Formula	Space group	Method	Result
Pt₅PdHf₂	P-62m	r²SCAN	conventional cell volume 385.0 Å³; number of formula units Z 3; volume per atom 16.04 Å³
ordered ScAs₀.₂₅Sb₀.₇₅	Cmmm	AM05	conventional cell volume 372.7 Å³; number of atoms in the cell 16; volume per atom 23.29 Å³
CdAuAg₃	P2₁/m	r²SCAN	volume of the conventional unit cell 178.1 Å³; number of atoms in the cell 10
Al₅Pt₄Si₃	P-42m	PBEsol	unit cell volume (Z = 1) 197.4 Å³
calcium cyanate (CaC₂O₂N₂)	R3c	r²SCAN	volume of the conventional unit cell (hexagonal axes) 1383 Å³; number of formula units Z 18
Bi₂ZrHf₃P₂	P3m1	r²SCAN+SOC	unit cell volume 171.0 Å³; number of formula units Z 1
SrMgPtZn2	Imm2	r²SCAN	unit-cell volume (10 atoms) 211.6 Å³
Ta2NbC3	P-3m1	r²SCAN	unit cell volume 66.94 Å³; number of atoms in the cell 6